DFT results

the Nb$_2$Ir$_2$InSb (0 0 1) surface (space group I-42d) (terminated by a half layer of Ir, with Nb$_2$InSb beneath) was studied in r2SCAN, where its outward relaxation of surface Ir atoms relative to the slab center equals -0.36 Å.
Within r2SCAN, CoRh$_4$Zn$_2$Ge (space group P4/mmm) is found to have a local magnetic moment on Co of 2.36 Bohr magnetons and a local magnetic moment on Rh of 0.30 Bohr magnetons.
Zn$_2$O(SO$_4$) (space group C2/m) was studied in r2SCAN (remark: has imaginary modes; without LO-TO splitting), where its highest optical phonon frequency at Γ equals 1196 cm⁻¹.
Y$_8$AsP$_3$Te$_4$ (space group R-3m) was studied in r²SCAN+rVV10, where its Bader volume averaged over Y sites equals 16.0 Å³, its Bader volume averaged over As sites equals 33.4 Å³, its Bader volume averaged over P sites equals 31.8 Å³ and its Bader volume averaged over Te sites equals 39.4 Å³.
Within HISS, plutonium monosilicide (space group F-43m) (remark: not the ground state; doubtful) is found to have a calculated E$_g$ of 0.2 eV.
Within HSE06, LaUO$_2$I$_2$ (space group P4mm) is found to have a calculated smallest direct band-gap energy E$_g$,dir of 2.03 eV.
MoRh5Pt2 (space group Pbam) was studied in r2SCAN, where its real part of the dielectric function at 633 nm equals -28 and its imaginary part of the dielectric function at 633 nm equals 45.
Within r2SCAN, RbCN3O6 (space group P21/c) is found to have a conduction-band density-of-states effective mass of 18 m_0, a N$_C$ (300 K) of 1.9e+21 cm⁻³, a splitting between the lowest and second-lowest conduction bands of 0.00 eV, a hole effective mass of 36 m_0, a density-of-states mass m$_d$* for holes of 22 m_0 and an effective density of states at the valence band edge at 300 K of 2.5e+21 cm⁻³.
Ca$_2$Pt$_4$InAl$_3$ (space group P-4m2) was studied in r2SCAN (remark: elastically unstable), where its crystal density equals 8.96 g/cm3.
CePa$_3$O$_8$ (space group R-3m) was studied in r2SCAN, where its local magnetic moment on Ce equals 0.88 Bohr magnetons.
ZrTi2Bi (space group Cmcm) was studied in r2SCAN, where its shear modulus G equals 36 GPa and its E equals 96 GPa.
Ca$_2$CoRu$_3$B$_4$ (space group P-4m2) was studied in r2SCAN, where its absorptive part of the interband relative permittivity at 3 eV equals 8.6 and its absorptive part of the interband relative permittivity at 5 eV equals 7.9.
Within HSE06+SOC, CB electrons in Sr$_2$Ag$_2$ZrS$_5$ (space group C2/m) is found to have a peak relaxation-time-normalized power factor at 300 K of 6.5 ×10¹⁰ W/(m K² s), a peak relaxation-time-normalized power factor at 600 K of 15 ×10¹⁰ W/(m K² s) and a peak relaxation-time-normalized power factor at 900 K of 23 ×10¹⁰ W/(m K² s).
Hf$_2$NbZn (space group P4/mmm) was studied in r2SCAN, where its reflectance at 450 nm equals 49 %, its reflectance at 550 nm equals 46 %, its reflectance at 633 nm equals 50 % and its reflectance at 650 nm equals 50 %.
Within r²SCAN+SOC, LuAgSe$_2$ (space group P-3m1) is found to have a SOC-corrected r2SCAN band gap of 1.44 eV.
Holes in the valence band of RuAsTe (space group P2$_1$/c) was studied in r²SCAN+SOC (remark: The undoped crystal's own electrons and holes change the coefficient by 10 μV/K or more up to 10¹⁹ per cm³ at 900 K, and the second set's often at heavier doping and lower temperature too. Those values hang on the gap, and on giving electrons and holes the same relaxation time. r2SCAN usually makes a gap too narrow. HSE06 gives these bands a gap of 1.60 eV), where its Seebeck coefficient (1e+18 cm⁻³ doping, 600 K) equals 733 μV/K, its Seebeck coefficient (1e+19 cm⁻³ doping, 600 K) equals 536 μV/K, its Seebeck coefficient (1e+20 cm⁻³ doping, 600 K) equals 344 μV/K and its Seebeck coefficient (1e+21 cm⁻³ doping, 600 K) equals 175 μV/K.